Compound & Symmetry & Functional & Result \\
\hline
YNiZn$_{4}$ & P$\bar{6}$m2 & r²SCAN & volume of the conventional unit cell (Z = 3) 287.5 Å³ \\
KZnP & P$\bar{6}$m2 & SCAN & volume of the conventional unit cell (Z = 1) 71.91 Å³ \\
Ni17BeGe6 & P4/nmm & r²SCAN & volume of the conventional unit cell 525.6 Å³; number of atoms in the cell 48; volume per atom 10.95 Å³ \\
TiGeNbTe$_{4}$ & P$\bar{1}$ & r²SCAN+rVV10 & volume of the conventional unit cell 369.5 Å³; number of formula units Z 2 \\
KLaIn2I5Cl & P1 & HSE & volume of the conventional unit cell (Z = 1) 479.0 Å³; volume per atom 47.90 Å³ \\
Pt3Pd4Sn & C2/m & r²SCAN & volume of the conventional unit cell 249.0 Å³; number of atoms in the cell 16 \\
K$_{2}$Sr$_{7}$Te$_{8}$ & P$\bar{3}$m1 & vdW-DF-cx & volume of the conventional unit cell 631.2 Å³; number of formula units Z 1; volume per atom 37.13 Å³ \\
CaGe$_{3}$ & I4/mmm & r²SCAN & volume of the conventional unit cell (Z = 8) 663.9 Å³ \\